Calculated properties

| Crystal | Symmetry | Functional | Result |
|---|---|---|---|
| geikielite (MgTiO$_3$) | - | r2SCAN | unit-cell volume (hexagonal axes, Z = 6) 307.0 Å³; volume per atom 10.23 Å³ |
| Ga3 K2 | I4/mmm, no. 139 | PBE | unit-cell volume 574.0 Å³; number of formula units Z 4 |
| Ni1 Sn5 U1 | P4/mmm, no. 123 | LDA | unit-cell volume (7 atoms) 151.4 Å³ |
| As2 Ba1 O1 Zr2 | P4/mmm, no. 123 | r2SCAN | unit-cell volume 138.7 Å³; number of atoms in the cell 6 |